Task: estimate the r2SCAN+SOC result for PdF4 [I41md].
Answer: cell volume V (20 atoms) 252.4 Å³ and volume per atom 12.62 Å³

Q: What does r2SCAN+rVV10 give for K3SbTe4 [I-43m]?
A: The cell volume is 601.0 Å³, the number of formula units Z is 2 and the volume per atom is 37.56 Å³.